DFT results

| compound | space group | theory | remark | result |
|---|---|---|---|---|
| trigonal Au₃CoC₆N₆ | P3̄1m | DFT (PBEsol) | doubtful: two programs disagree under PBEsol | volume of the unit cell 277.5 Å³; number of formula units Z 1 |
| tetragonal Bi₂CrZr₄ | I4/mcm | DFT (r2SCAN) | - | volume of the unit cell (28 atoms) 681.0 Å³; volume per atom 24.32 Å³ |
| cubic TiCoF₆ | Fm3̄m | DFT (PBEsol) | - | volume of the unit cell (32 atoms) 458.2 Å³ |
| hexagonal PtCuTi | P6₃/mmc | DFT (PBEsol) | - | volume of the unit cell 86.31 Å³; number of atoms in the cell 6; volume per atom 14.39 Å³ |